formula; space group; functional; result
kesterite-type Cu2MgSnSe4; -; hybrid DFT (HSE06); "volume of the unit cell (16 atoms) 388.8 Å³; volume per atom 24.30 Å³"
MgNi4As2; P4_2/mnm; DFT-PBEsol; "unit cell volume 184.1 Å³; number of atoms in the cell 14"
Si2GeO6; C222; CHGNet 0.3.0 (machine-learned potential); "volume of the conventional unit cell (Z = 2) 268.2 Å³; volume per atom 14.90 Å³"
Nb3Al5; Pmmm; DFT-PBEsol; cell volume V (Z = 1) 128.3 Å³